DFT results

Task: estimate the r²SCAN result for MgRh2Zr (#123).
Answer: reflectance (450 nm) 50 %, reflectance (550 nm) 51 %, reflectance (633 nm) 53 % and reflectance (650 nm) 55 %

Task: estimate the r²SCAN result for crystalline NbZrC2/a-Al2O3, with 4.5 interfacial O atoms per nm² (remark: a learned potential made the glass).
Answer: work function of the parted electrode 4.677 eV

Q: What does r2SCAN+rVV10 give for I6NpPu (#15)?
A: The net magnetic moment is 1.12 μB per atom.

Q: What does r²SCAN give for Y3Pd12Sn (P4/mmm)?
A: The states at the Fermi level per eV per atom of its element (Y 4d) is 0.32, the states at the Fermi level per eV per atom of its element (Pd 4d) is 0.15, the states at the Fermi level per eV per atom of its element (Sn 5s) is 0.053 and the states at the Fermi level per eV per atom of its element (Sn 5p) is 0.22.

Task: estimate the r2SCAN+U result for MnNa5O4 (#31).
Answer: distance to the next valence band of its spin 0.00 eV

Task: estimate the r²SCAN result for AlCFeV (#164).
Answer: states at the Fermi level per eV per atom of its element (V 3d) 1.11, states at the Fermi level per eV per atom of its element (Fe 3d) 0.58, states at the Fermi level per eV per atom of its element (Al 3p) 0.10 and states at the Fermi level per eV per atom of its element (C 2p) 0.14

Q: What does PBE0 give for BaSr7Ga4Nb4O24 (P-43m)?
A: The net magnetic moment is 0.00 μB per atom.

Q: What does rVV10 give for Hf2S4SeSnTe (#8) (+3.38% [100]/[010] shear strain)?
A: The lowest optical phonon at the zone centre (negative if imaginary) is 37.91 cm⁻¹.

Q: What does r²SCAN give for SmPd3S4 (Pm-3n)?
A: The mean Bader basin volume (Sm) is 16.9 Å³, the mean Bader basin volume (Pd) is 18.3 Å³ and the mean Bader basin volume (S) is 19.8 Å³.

Task: estimate the r²SCAN result for AlAuNb4 (#65).
Answer: mean Bader charge (Nb) 0.30 e, mean Bader charge (Au) -1.88 e and mean Bader charge (Al) 0.69 e

Q: What does r²SCAN give for copper phosphate (Cu3(PO4)2) (#14)?
A: The hole mass (at 6° from c) is 7.3 m_e, the hole mass (along b) is 17 m_e and the hole mass (at 6° from the normal to the bc plane) is 21 m_e.

Task: estimate the r2SCAN+rVV10 result for As2GeSe4 (#166).
Answer: exfoliation energy 20.1 meV/Å², exfoliation energy 36 meV/atom, layer ionisation energy 5.30 eV and layer electron affinity 4.48 eV